Computed values

amorphous As47Ge22Se31 / r²SCAN+rVV10 (remark: a learned potential made the glass; its conductivities tend to be high) / Cahill minimum lattice thermal conductivity at room temperature 0.35 W/m·K / high-temperature limit of the Cahill-Pohl minimum thermal conductivity 0.36 W/m·K / v<sub>L</sub> 2.71 km/s / transverse sound velocity 1.52 km/s
Hf-doped ZnO glass (24 cation % Hf) / r²SCAN+rVV10 (remark: a learned potential made the glass) / Cahill minimum lattice thermal conductivity at room temperature 0.88 W/m·K / high-temperature limit of the Cahill-Pohl minimum thermal conductivity 0.97 W/m·K / v<sub>L</sub> 4.75 km/s / transverse sound velocity 2.32 km/s
amorphous In71Zn29 oxide / r²SCAN+rVV10 (remark: a learned potential made the glass) / Cahill minimum lattice thermal conductivity at room temperature 0.88 W/m·K / high-temperature limit of the Cahill-Pohl minimum thermal conductivity 0.98 W/m·K / v<sub>L</sub> 4.95 km/s / transverse sound velocity 2.42 km/s
amorphous Zn73Hf19In8 oxide / r²SCAN+rVV10 (remark: a learned potential made the glass) / Cahill minimum lattice thermal conductivity at room temperature 0.87 W/m·K / high-temperature limit of the Cahill-Pohl minimum thermal conductivity 0.96 W/m·K / v<sub>L</sub> 4.69 km/s / transverse sound velocity 2.28 km/s
Si<sub>30.3</sub>Zr<sub>6.1</sub>Al<sub>1.9</sub>O<sub>33.3</sub>N<sub>28.3</sub> glass / r²SCAN+rVV10 (remark: a learned potential made the glass) / Cahill minimum lattice thermal conductivity at room temperature 1.3 W/m·K / high-temperature limit of the Cahill-Pohl minimum thermal conductivity 1.7 W/m·K / v<sub>L</sub> 7.65 km/s / transverse sound velocity 4.38 km/s
Zn-In-Al-O glass (cation ratio Zn:In:Al = 54:31:15) / r²SCAN+rVV10 (remark: a learned potential made the glass) / Cahill minimum lattice thermal conductivity at room temperature 0.95 W/m·K / high-temperature limit of the Cahill-Pohl minimum thermal conductivity 1.1 W/m·K / v<sub>L</sub> 5.25 km/s / transverse sound velocity 2.59 km/s
germanium-tellurium-sulfur glass (33 at.% Ge, 49 at.% Te and 18 at.% S) / r²SCAN+rVV10 (remark: a learned potential made the glass; its conductivities tend to be high) / Cahill minimum lattice thermal conductivity at room temperature 0.27 W/m·K / high-temperature limit of the Cahill-Pohl minimum thermal conductivity 0.28 W/m·K / v<sub>L</sub> 2.39 km/s / transverse sound velocity 1.31 km/s
Si<sub>32.5</sub>Y<sub>3.2</sub>O<sub>53.4</sub>N<sub>10.9</sub> glass / r²SCAN+rVV10 (remark: a learned potential made the glass) / Cahill minimum lattice thermal conductivity at room temperature 1.1 W/m·K / high-temperature limit of the Cahill-Pohl minimum thermal conductivity 1.4 W/m·K / v<sub>L</sub> 6.46 km/s / transverse sound velocity 3.83 km/s
amorphous Si45Te55 / r²SCAN+rVV10 (remark: a learned potential made the glass; its conductivities tend to be high) / Cahill minimum lattice thermal conductivity at room temperature 0.30 W/m·K / high-temperature limit of the Cahill-Pohl minimum thermal conductivity 0.31 W/m·K / v<sub>L</sub> 2.65 km/s / transverse sound velocity 1.50 km/s
amorphous Zn62Ge30In8 oxide / r²SCAN+rVV10 (remark: a learned potential made the glass) / Cahill minimum lattice thermal conductivity at room temperature 0.89 W/m·K / high-temperature limit of the Cahill-Pohl minimum thermal conductivity 0.99 W/m·K / v<sub>L</sub> 4.74 km/s / transverse sound velocity 2.42 km/s
germanium-arsenic-phosphorus-selenium glass (11 at.% Ge, 9 at.% As, 12 at.% P and 68 at.% Se) / r²SCAN+rVV10 (remark: a learned potential made the glass; its conductivities tend to be high) / Cahill minimum lattice thermal conductivity at room temperature 0.28 W/m·K / high-temperature limit of the Cahill-Pohl minimum thermal conductivity 0.28 W/m·K / v<sub>L</sub> 2.30 km/s / transverse sound velocity 1.25 km/s
B-Al-Si-O glass (cation ratio B:Al:Si = 41:40:19) / r²SCAN+rVV10 (remark: a learned potential made the glass) / Cahill minimum lattice thermal conductivity at room temperature 1.2 W/m·K / high-temperature limit of the Cahill-Pohl minimum thermal conductivity 1.5 W/m·K / v<sub>L</sub> 6.41 km/s / transverse sound velocity 3.66 km/s